Simulation summary

DFT (r2SCAN) gives the (100) facet of Al₁₀V (Fd3̄m) (terminated by a half layer of Al over 2 Al) an azimuthally averaged tensile surface stress of 2.1 N/m.
DFT (r2SCAN) predicts that the (010) surface of Mn3Ni2RhP3 (Amm2) (ending in Mn over P) has an azimuthally averaged tensile surface stress of 0.9 N/m.
DFT (r2SCAN) predicts that the (001) surface of CsTa(PO4)2 (C2/m) (ending in half a plane of Cs over O) has an azimuthally averaged tensile surface stress of -0.3 N/m.
DFT (r2SCAN) gives the (10-10) surface of InTi4N3 (P63/mmc) (ending in In (out of InTi2N2) over 2 Ti (out of Ti4N2), 2 N (out of InTi2N2), InTi2 (out of InTi2N2), Ti2N2 (out of Ti4N2), Ti2N2 (out of InTi2N2) and InTi2N2) an azimuthally averaged tensile surface stress of 3.9 N/m.
DFT (r2SCAN) predicts that the (001) facet of ZnPtY (Pnma) (terminated by Y over Pt) has an azimuthally averaged tensile surface stress of 0.6 N/m.
r2SCAN+rVV10 gives the (100) surface of BaBi2S4 (Cmcm) (ending in BaBi2S4 over BaBi2S4) an azimuthally averaged tensile surface stress of 1.0 N/m.
r2SCAN+rVV10 gives the (10-11) surface of SrMg2Bi2 (P-3m1) (ending in Mg over Bi) an azimuthally averaged tensile surface stress of 0.3 N/m.
DFT (r2SCAN) predicts that the (010) surface of Na2Cu(SO4)2·2H2O (P21/c) (ending in H over O) has an azimuthally averaged tensile surface stress of 0.4 N/m.
r2SCAN+U predicts that the (0001) facet of MoInO₄ (P3̄m1) (terminated by a half layer of In over O) has an azimuthally averaged tensile surface stress of -0.2 N/m.
DFT (r2SCAN) gives the (0001) surface of Sc6MoO12 (R-3) (ending in 3 O over 3 O and 3 Sc) an azimuthally averaged tensile surface stress of 2.6 N/m.
DFT (r2SCAN) predicts that the (103) facet of Ni₂ZrP₂ (I4/mmm) (terminated by Ni over P) has an azimuthally averaged tensile surface stress of 3.3 N/m.
r2SCAN+rVV10 gives the (201̄) facet of BiTeS (C2/m) (terminated by S over Te) an azimuthally averaged tensile surface stress of 0.0 N/m.
r2SCAN+rVV10 predicts that the (011) facet of U₂KSe₆ (Immm) (terminated by Se over U) has an azimuthally averaged tensile surface stress of 0.7 N/m.
r2SCAN+rVV10 predicts that the (100) facet of Na(CH₄ON₂)Cl·H₂O (C2) (terminated by H over H and N) has an azimuthally averaged tensile surface stress of 0.2 N/m.
DFT (r2SCAN) predicts that the (100) facet of CuDyEuS₃ (Pnma) (terminated by S over Dy and S) (remark: 4f levels left out) has an azimuthally averaged tensile surface stress of 0.0 N/m.
DFT (r2SCAN) predicts that the (001) surface of KCa(NH2)3 (P21/c) (ending in H over NH (out of NH3), 2 H (out of NH3), N and K) has an azimuthally averaged tensile surface stress of 0.3 N/m.
DFT (r2SCAN) gives the (203̄) facet of SrP₃ (C2/m) (terminated by SrP₅ over SrP) an azimuthally averaged tensile surface stress of 0.5 N/m.
DFT (r2SCAN) predicts that the (101̄1) facet of Pt₃Y₅ (P6₃/mcm) (terminated by a half layer of Y over Pt) has an azimuthally averaged tensile surface stress of 0.8 N/m.
DFT (r2SCAN) gives the (001) facet of Sc₅Si₂Te (I4/mcm) (terminated by a half layer of Te over 2 Sc) an azimuthally averaged tensile surface stress of 0.8 N/m.
DFT (r2SCAN) gives the (101̄0) facet of CoSn-type iron monostannide (terminated by a half layer of FeSn over Sn) an azimuthally averaged tensile surface stress of 1.5 N/m.
DFT (r2SCAN) gives the (001) facet of Au₃Y (Pmmn) (terminated by 2 Au over YAu) an azimuthally averaged tensile surface stress of 2.2 N/m.
DFT (r2SCAN) gives the (0001) surface of RbAu5 (P6/mmm) (ending in half a plane of RbAu2 over 3 Au) an azimuthally averaged tensile surface stress of 1.9 N/m.
DFT (r2SCAN) predicts that the (100) facet of Au₃Sc (Pmmn) (terminated by Au3Sc over Au3Sc) has an azimuthally averaged tensile surface stress of 2.0 N/m.
r2SCAN+rVV10 gives the (112̄0) facet of GaInAsP (R3m) (terminated by GaInAsP over GaInAsP) an azimuthally averaged tensile surface stress of 0.9 N/m.